Co8Pt3 (C2/m) by DFT (r2SCAN) → unit cell volume (22 atoms) 269.3 Å³
RuNb₃CN₃ (Pm) by hybrid DFT (HSE06) → unit cell volume (8 atoms) 84.51 Å³, volume per atom 10.56 Å³